DFT results

r2SCAN+D3(BJ) gives SnSe2 (R-3m) a shear modulus (Hill average) of 18.43 GPa, a Young's modulus (Hill average) of 46.11 GPa, an elastic constant C11 of 111.1 GPa, an elastic constant C12 of 27.24 GPa and an elastic constant C13 of 10.85 GPa.